{"compound": "Sr5Mg18Si13", "space_group": "P-62m", "method": "r2SCAN", "elastic constant (C11) [GPa]": 119, "elastic constant (C12) [GPa]": 31.7, "elastic constant (C13) [GPa]": 19.9, "elastic constant (C33) [GPa]": 120, "elastic constant (C44) [GPa]": 36.5}
{"compound": "C12H12BN8Tl", "space_group": "P-1", "method": "r2SCAN+rVV10", "elastic constant (C11) [GPa]": 22.4, "elastic constant (C12) [GPa]": 7.6, "elastic constant (C13) [GPa]": 10.9, "elastic constant (C22) [GPa]": 23.5, "elastic constant (C23) [GPa]": 5.6, "elastic constant (C33) [GPa]": 31.4}
{"compound": "SeS2", "space_group": "P1", "method": "r2SCAN+rVV10", "elastic constant (C44) [GPa]": 8.9, "elastic constant (C55) [GPa]": 8.7, "elastic constant (C66) [GPa]": 6.5, "elastic constant (C14) [GPa]": 0.3, "elastic constant (C15) [GPa]": -0.2, "elastic constant (C16) [GPa]": -0.1}
{"compound": "AgCrHfS4", "space_group": "P2/m", "method": "r2SCAN", "elastic constant (C46) [GPa]": 3.7}
{"compound": "La7VO7Se5", "space_group": "Cmcm", "method": "r2SCAN", "elastic constant (C11) [GPa]": 166, "elastic constant (C12) [GPa]": 49.4, "elastic constant (C13) [GPa]": 37.4, "elastic constant (C22) [GPa]": 107, "elastic constant (C23) [GPa]": 49.4, "elastic constant (C33) [GPa]": 153}
{"compound": "ZrRhGe", "space_group": "Pnma", "method": "r2SCAN", "elastic constant (C44) [GPa]": 92.8, "elastic constant (C55) [GPa]": 92.3, "elastic constant (C66) [GPa]": 102}
{"compound": "BiIn2CrO6", "space_group": "R3", "method": "r2SCAN+U", "elastic constant (C15) [GPa]": -9.9}
{"compound": "Mg5Se4S", "space_group": "Immm", "method": "r2SCAN", "elastic constant (C44) [GPa]": 50.3, "elastic constant (C55) [GPa]": 45.0, "elastic constant (C66) [GPa]": 50.5}
{"compound": "ZrTaCo", "space_group": "Fmmm", "method": "r2SCAN", "elastic constant (C44) [GPa]": 30.2, "elastic constant (C55) [GPa]": 58.6, "elastic constant (C66) [GPa]": 41.6}
{"compound": "LaMgIr4", "space_group": "F-43m", "method": "r2SCAN", "remark": "elastically unstable", "elastic constant (C11) [GPa]": 159, "elastic constant (C12) [GPa]": 211, "elastic constant (C44) [GPa]": 50.6}
{"compound": "NaScSeS", "space_group": "R3m", "method": "r2SCAN", "elastic constant (C11) [GPa]": 116, "elastic constant (C12) [GPa]": 29.5, "elastic constant (C13) [GPa]": 25.9, "elastic constant (C33) [GPa]": 80.5, "elastic constant (C44) [GPa]": 30.2, "elastic constant (C14) [GPa]": 6.7}
{"compound": "Ba3ScTi2O9", "space_group": "P-3m1", "method": "r2SCAN", "elastic constant (C11) [GPa]": 279, "elastic constant (C12) [GPa]": 96.8, "elastic constant (C13) [GPa]": 86.2, "elastic constant (C33) [GPa]": 262, "elastic constant (C44) [GPa]": 84.4, "elastic constant (C14) [GPa]": 3.4}
{"compound": "BaTaF7", "space_group": "P21/m", "method": "r2SCAN", "elastic constant (C44) [GPa]": 21.0, "elastic constant (C55) [GPa]": 33.2, "elastic constant (C66) [GPa]": 24.2, "elastic constant (C15) [GPa]": -2.1, "elastic constant (C25) [GPa]": -3.5, "elastic constant (C35) [GPa]": 9.6}
{"compound": "LiCaMgSiN3", "space_group": "C2/m", "method": "r2SCAN", "elastic constant (C44) [GPa]": 53.1, "elastic constant (C55) [GPa]": 83.9, "elastic constant (C66) [GPa]": 71.7, "elastic constant (C15) [GPa]": -15.0, "elastic constant (C25) [GPa]": -5.9, "elastic constant (C35) [GPa]": -1.2}
{"compound": "Hf2ZrIr2CuAl3", "space_group": "Amm2", "method": "r2SCAN", "elastic constant (C44) [GPa]": 84.8, "elastic constant (C55) [GPa]": 115, "elastic constant (C66) [GPa]": 111}
{"compound": "La4AsSe3", "space_group": "I4/mmm", "method": "r2SCAN+rVV10", "elastic constant (C11) [GPa]": 185, "elastic constant (C12) [GPa]": 20.6, "elastic constant (C13) [GPa]": 20.4, "elastic constant (C33) [GPa]": 185, "elastic constant (C44) [GPa]": 23.4, "elastic constant (C66) [GPa]": 23.9}